Simulation summary

CaSn2Se3 in #71 was studied in HSE06 + SOC, where its Seebeck coefficient S (undoped, DOS scattering, 600 K) equals 351 μV/K and its Seebeck coefficient S (undoped, DOS scattering, 900 K) equals 262 μV/K.
Within r²SCAN + SOC, AgBiIn4S8 in #160 (remark: The undoped crystal's own electrons and holes change the coefficient by 10 μV/K or more up to 10¹⁸ per cm³ at 300 K, up to 10¹⁹ at 600 K and up to 10²⁰ at 900 K, and the second set's often at heavier doping and lower temperature too. Those values, of which some even have their sign reversed, hang on the gap, and on giving electrons and holes the same relaxation time. r2SCAN usually makes a gap too narrow. HSE06 gives these bands a gap of 0.66 eV) is found to have a Seebeck coefficient S (undoped, DOS scattering, 300 K) of -518 μV/K, a Seebeck coefficient S (undoped, DOS scattering, 600 K) of -261 μV/K and a Seebeck coefficient S (undoped, DOS scattering, 900 K) of -184 μV/K.
Within HSE06 + SOC, MgSnAsP in #9 is found to have a Seebeck coefficient S (undoped, DOS scattering, 900 K) of -932 μV/K.
CuInTiS4 in #74 was studied in HSE06 + SOC, where its Seebeck coefficient S (undoped, DOS scattering, 300 K) equals -233 μV/K, its Seebeck coefficient S (undoped, DOS scattering, 600 K) equals -230 μV/K and its Seebeck coefficient S (undoped, DOS scattering, 900 K) equals -199 μV/K.
BaAu2SiSe3S in #1 was studied in HSE06 + SOC, where its Seebeck coefficient S (undoped, DOS scattering, 900 K) equals -412 μV/K.
Within r²SCAN + SOC, ScZn3P3 in #194 (remark: The undoped crystal's own electrons and holes change the coefficient by 10 μV/K or more up to 10¹⁹ per cm³ at 600 K and up to 10²⁰ at 900 K, and the second set's often at heavier doping and lower temperature too. Those values hang on the gap, and on giving electrons and holes the same relaxation time. r2SCAN usually makes a gap too narrow) is found to have a Seebeck coefficient S (undoped, DOS scattering, 300 K) of 500 μV/K, a Seebeck coefficient S (undoped, DOS scattering, 600 K) of 262 μV/K and a Seebeck coefficient S (undoped, DOS scattering, 900 K) of 174 μV/K.
Tm2NiAs2 in #194 was studied in r²SCAN + SOC (remark: The undoped crystal's own electrons and holes change the coefficient by 10 μV/K or more up to 10²¹ per cm³ at 300 K, up to 10²¹ at 600 K and up to 10²¹ at 900 K, and the second set's often at heavier doping and lower temperature too. Those values, of which some even have their sign reversed, hang on the overlap, and on giving electrons and holes the same relaxation time. r2SCAN can close a real gap. In the DFT code and without spin-orbit coupling, HSE06 gives these bands no gap), where its Seebeck coefficient S (undoped, DOS scattering, 300 K) equals 15 μV/K, its Seebeck coefficient S (undoped, DOS scattering, 600 K) equals 15 μV/K and its Seebeck coefficient S (undoped, DOS scattering, 900 K) equals 13 μV/K.
Within r²SCAN + SOC, ordered GeSe0.2S0.8 in #12 (remark: The undoped crystal's own electrons and holes change the coefficient by 10 μV/K or more up to 10¹⁸ per cm³ at 300 K, up to 10¹⁹ at 600 K and up to 10¹⁹ at 900 K, and the second set's often at heavier doping and lower temperature too. Those values hang on the gap, and on giving electrons and holes the same relaxation time. r2SCAN usually makes a gap too narrow. HSE06 gives these bands a gap of 0.14 eV) is found to have a Seebeck coefficient S (undoped, DOS scattering, 300 K) of 115 μV/K, a Seebeck coefficient S (undoped, DOS scattering, 600 K) of 87 μV/K and a Seebeck coefficient S (undoped, DOS scattering, 900 K) of 72 μV/K.